First-principles data

r²SCAN predicts that MnCoP8 in P-1, #2 has a largest atomic moment of 0.79 μB, a magnetisation of 0.00 T and a size of the spin polarisation at Fermi level of 96 %. r2SCAN+U gives Li12Fe3Ge(HPO4)4(PO4)4 in P-1 (remark: the magnetic order is undecided) a largest atomic moment of 3.51 μB, a magnetisation of 0.08 T and a lead of parallel spins over the best other order of -1 meV per magnetic atom. r²SCAN gives Ti2Co3Sn2 in R3m, #160 (remark: the magnetic order is undecided) a largest atomic moment of 1.38 μB, a magnetisation of 0.00 T and a size of the spin polarisation at Fermi level of 0.00 %. r²SCAN gives XA-type V2FeAl a largest atomic moment of 1.91 μB, a magnetisation of 0.67 T and a size of the spin polarisation at Fermi level of 19 %. r²SCAN predicts that Cr2SnGe in P-3m1, #164 has a largest atomic moment of 3.04 μB, a magnetisation of 0.00 T and a size of the spin polarisation at Fermi level of 0.00 %. r2SCANh gives Ca3Ag8NiV16O48 in P4, #75 (remark: the magnetic order is undecided) a largest atomic moment of 1.68 μB and a magnetisation of 0.02 T. r2SCAN+U gives Ba2CuMn2F14 in C2/c, #15 (remark: the magnetic order is undecided) a largest atomic moment of 2.46 μB, a magnetisation of 0.22 T and a lead of parallel spins over the best other order of -2 meV per magnetic atom. r²SCAN gives HfMnSn2 in Cmmm, #65 a largest atomic moment of 3.62 μB, a magnetisation of 0.00 T, a size of the spin polarisation at Fermi level of 0.00 % and a lead of parallel spins over the best other order of -7 meV per magnetic atom. r2SCAN+U gives HfV3O9 in Cc, #9 (remark: the magnetic order is undecided) a largest atomic moment of 0.58 μB, a magnetisation of 0.05 T and a lead of parallel spins over the best other order of 0.0 meV per magnetic atom. HSE06+D3 gives ZrW7S16 in R3m, #160 a largest atomic moment of 0.14 μB and a magnetisation of 0.00 T. r2SCAN+rVV10 predicts that Ag2FeSbC2O4F12 in Cm, #8 has a largest atomic moment of 3.89 μB, a magnetisation of 0.17 T and a lead of parallel spins over the best other order of 17 meV per magnetic atom. r2SCAN+U predicts that Rb3LiMn2ScF11 in C2/m, #12 has a largest atomic moment of 4.22 μB, a magnetisation of 0.00 T and a lead of parallel spins over the best other order of -17 meV per magnetic atom.